{"compound": "orthorhombic Ir2C", "space_group": "Pnnm", "method": "MACE-MPA-0 (machine-learned potential)", "unit cell volume (Z = 2) [Å³]": 73.82}